Computed values

compound  symmetry  theory  remark  result  experimental value
hexagonal ZnO (0001)A covered by cubic BAs (111)B  -  r2SCAN+rVV10  -  interfacial work of separation 3.64 J/m^2; shortest film–substrate distance 1.41 angstrom  -
cubic NaF (100) covered by orthorhombic NiSb<sub>2</sub> (101)  -  r2SCAN+rVV10  this method failed a lab check: work of separation  interfacial work of separation 0.26 J/m^2  -
Pm-3m SrZrO3(100) on F-43m AlP(110)  -  r2SCAN+rVV10 with HSE06 band edges  -  barrier height for holes going from SrZrO<sub>3</sub> to AlP -1.89 eV; barrier height for electrons going from AlP to SrZrO<sub>3</sub> 0.69 eV  -
orthorhombic ZrNbCN  Pmma  SevenNet-0 (machine-learned potential)  -  V/N 12 Å³/atom  -
wurtzite cadmium sulfide  -  vdW-DF2  -  cell parameter a 4.293 angstrom; unit cell dimension c 7.006 angstrom  a = 4.135, c = 6.749 Å (hexagonal)
trigonal Nb<sub>3</sub>TiC<sub>2</sub>Ge<sub>2</sub>  P3m1  LDA  -  calculated energy band gap 0.0 eV  -
monoclinic Hf<sub>5</sub>S<sub>8</sub>  C2/m  r²SCAN  -  C46 -7.4 GPa  -
monoclinic La<sub>2</sub>Cu<sub>3</sub>Zn<sub>2</sub>  C2/m  r²SCAN  -  electric field gradient V<sub>zz</sub> at La -2.21 ×10²¹ V/m²; quadrupole asymmetry parameter for lanthanum 0.39; absolute value of eQV_zz/h at the lanthanum nucleus 11.0 MHz; frequency of the uppermost La NQR line 2.32 MHz; electric field gradient V<sub>zz</sub> at Zn 5.57 ×10²¹ V/m²; quadrupole asymmetry parameter for zinc 0.64  -